Formula  Symmetry  Case  Functional  Maximum power factor per unit relaxation time (PF/τ) at 300 K [×10¹⁰ W/(m K² s)]  Maximum power factor per unit relaxation time (PF/τ) at 600 K [×10¹⁰ W/(m K² s)]  Maximum power factor per unit relaxation time (PF/τ) at 900 K [×10¹⁰ W/(m K² s)]
Ga<sub>6</sub>Sr<sub>5</sub>O<sub>14</sub>  P2<sub>1</sub>/c, monoclinic  electrons  r2SCAN + SOC  2.5  7.0  13